Computed values

With r²SCAN with HSE06 band edges, we obtain for Zn on Ge's site in ilmenite-type ZnGeO3 (R-3) (in the growth that favours it most) a charge-state -1 formation energy (EF at the VB maximum) of 5.05 eV and a charge-state -2 formation energy (EF at the VB maximum) of 7.30 eV.
With r²SCAN, we obtain for Dy5Si3C (P6_3/mcm, hexagonal) a Dy 5d orbital occupancy per atom of 2.0, a Si 3p orbital occupancy per atom of 3.1, a mean energy of the filled silicon 3p states measured from the Fermi level of -1.75 eV, a C 2p orbital occupancy per atom of 3.2 and a mean energy of the filled carbon 2p states measured from the Fermi level of -1.67 eV.
Calculations on a cubic TaIr3(100)/tetragonal BaSrTi2O6(110) [perovskite (100)] stack with r²SCAN+rVV10 yield a shortest nearest-neighbor distance across the interface of 2.05 Å and an interfacial dipole of 0.72 eV.
Calculations on RaSeF (C2/m, monoclinic) with r²SCAN+rVV10 yield an atomic volume of 26 Å^3/atom.
With r²SCAN, we obtain for MoAs (molybdenum monoarsenide) (Cmcm, orthorhombic) a ΘD (elastic) of 427.0 K.
Experimentally, BN (P63/mmc) has a thermal conductivity of 60 W/(m K) (hexagonal, ceramic) and a thermal conductivity of 602 W/(m K) (h-BN, in the basal plane, 298 K, trilayer, uncertainty 247). Calculations on hexagonal boron nitride with r²SCAN+rVV10 yield a frequency of the lowest Γ-point optical mode (negative values denote imaginary frequencies) of 54.31 cm-1, an average lattice thermal conductivity at 300 K of 241.0 W/m·K, a lattice thermal conductivity κ⊥ (normal to c) at 300 K of 357.7 W/m·K and a lattice thermal conductivity (κxx + κyy + κzz)/3 at 300 K with one isotope per element of 300.3 W/m·K.
Calculations on an orthorhombic SiS2(100)/rhombohedral RhF3(01-12) stack with r²SCAN+rVV10 yield an interfacial work of separation of 0.573 J/m², a shortest nearest-neighbor distance across the interface of 2.39 Å and an interfacial dipole of -1.73 eV.
Calculations on Ga5InAs4 (R3m, rhombohedral) with r²SCAN + spin-orbit coupling (remark: The undoped crystal's own electrons and holes change the coefficient by 10 μV/K or more up to 10²⁰ per cm³ at 300 K, up to 10²⁰ at 600 K and up to 10²⁰ at 900 K, and the second set's often at heavier doping and lower temperature too. Those values, of which some even have their sign reversed, hang on the overlap, and on giving electrons and holes the same relaxation time. r2SCAN can close a real gap. HSE06 gives these bands no gap) yield an intrinsic a-axis conductivity normalised by the relaxation time τ at 300 K of 250 ×10¹⁸ per Ω m s, an intrinsic a-axis conductivity normalised by the relaxation time τ at 600 K of 260 ×10¹⁸ per Ω m s, an intrinsic a-axis conductivity normalised by the relaxation time τ at 900 K of 260 ×10¹⁸ per Ω m s, an intrinsic electrical conductivity in the c direction divided by the relaxation time at 300 K of 3.2 ×10¹⁸ per Ω m s, an intrinsic electrical conductivity in the c direction divided by the relaxation time at 600 K of 4.3 ×10¹⁸ per Ω m s and an intrinsic electrical conductivity in the c direction divided by the relaxation time at 900 K of 5.9 ×10¹⁸ per Ω m s.
Calculations on free carriers (electrons) in ZnCdTe2 (R3m, rhombohedral) with r²SCAN + spin-orbit coupling yield a peak relaxation-time-normalized power factor at 900 K with S at least 100 μV K⁻¹ in absolute value of 6.6 ×10¹⁰ W/(m K² s).
Calculations on NbRbFr2Te4 (I-42m, tetragonal) with r²SCAN+rVV10 shifted to the HSE06 gap yield a real part of the refractive index at 589 nm with the electric field perpendicular to c of 2.87 and a refractive index nc at 589 nm of 2.88.
With r²SCAN+DMFT at 600 K with no U on the anions, we obtain for MnSmCsSe3 (Cmcm, orthorhombic) (double counting: following, bands: r2scan, kelvin: 600) (remark: 4f levels left out) a magnetic-ion character at the poorer band edge in DMFT, set to 0 if gapless or if a wide band determines the gap of 26 %.
Measurements on ScP (Fm-3m) find a density of 3.28 g/cm³ (X-ray). With r²SCAN, we obtain for ScP (P63/mmc) a D_calc of 3.236 g cm⁻³, an avg. NN distance rNN of 2.693 Å, an a of 3.736 Å, a cell length c of 6.448 Å and a mean distance between the phosphorus site and the 6 closest atoms of 2.693 Å.